{"compound": "orthorhombic In3Cr2Hf3", "space_group": "Immm", "system": "collinear AFM, moments changing sign from one (110) plane to the next", "method": "PBEsol", "ρ_calc [g/cm^3]": 10.95, "mean nearest-neighbour distance [Å]": 2.808}
{"compound": "Zn5Al2S8", "space_group": "I-4m2", "system": "electrons", "method": "HSE06 with spin–orbit coupling", "thermoelectric power (TEP) at room temperature with doping of 1e+18 per cubic centimetre [uV/K]": -308, "thermoelectric power (TEP) at room temperature with doping of 1e+19 per cubic centimetre [uV/K]": -132, "thermoelectric power (TEP) at room temperature with doping of 1e+20 per cubic centimetre [uV/K]": -38}
{"compound": "GdVO3", "space_group": "Pnma", "system": "(100) surface, ending in 2 O over Gd", "method": "r2SCAN+U", "magnetic moment within the atomic spheres of the uppermost Gd atoms [Bohr magnetons]": 6.80, "magnetic moment within the atomic spheres of the uppermost V atoms [Bohr magnetons]": 1.42}
{"compound": "monoclinic NaPuP2O8", "space_group": "C2/m", "method": "r²SCAN", "calculated smallest valence-to-conduction band separation at the same k-point [eV]": 0.93, "calculated band gap with SOC [eV]": 0.90}
{"compound": "junction between Hg0.3125Cd0.3125Mg0.375Se and GaSb (substrate: GaSb(110))", "method": "HSE06 with spin–orbit coupling", "remark": "this method failed a lab check: barrier for electrons", "Ec(GaSb) - Ec(Hg0.3125Cd0.3125Mg0.375Se) [eV]": 0.545}
{"compound": "rhombohedral indium gallium zinc oxide", "space_group": "R3m", "system": "Mn_Zn center, Δμ at the growth limit of lowest defect ΔHf", "method": "r2SCAN with HSE06 band edges", "formation energy (charge +3, Fermi level at VBM) [eV]": -4.65, "formation energy (charge +2, Fermi level at VBM) [eV]": -3.79, "formation energy (charge +1, Fermi level at VBM) [eV]": -2.55}
{"compound": "hexagonal AlScY", "space_group": "P-62m", "method": "r²SCAN", "width of the photon-energy range with hyperbolic dispersion [eV]": 0.00, "average imaginary part of the interband relative permittivity (800–2500 nm)": 25}
{"compound": "orthorhombic GaPd2Tb", "space_group": "Pnma", "method": "r²SCAN", "σ_abs/V for a small spherical nanoparticle in water at λ = 400–700 nm [μm²/μm³]": 17, "σ_abs/V for a small spherical nanoparticle in water at λ = 700–1350 nm [μm²/μm³]": 5.6}